Formula	Symmetry	System	Functional	Electronic heat capacity coefficient γ [mJ/(mol K²)]
MgLaNi2Sb2	P-3m1	cell parameters taken from MgLaNi2As2	PBEsol+DMFT	6.864
NiGe	P6/mmm	-	PBEsol+DMFT	3.274
V6C3N2	C2/m	cell parameters taken from Ti6C3N2	PBEsol+DMFT	27.17
Ni4TeSSe6	Cm	-	PBEsol+DMFT	14.96
HfTiGe	P4/nmm	under biaxial strain of +1% in the (110) plane	PBEsol+DMFT	7.131
MgNi5Sn	P4/mmm	-	PBEsol+DMFT	29.379
MoSSe	P21/m	on the lattice of ZrSSe	PBEsol+DMFT	9.825
TiB3	C2/m	-	PBEsol+DMFT	2.036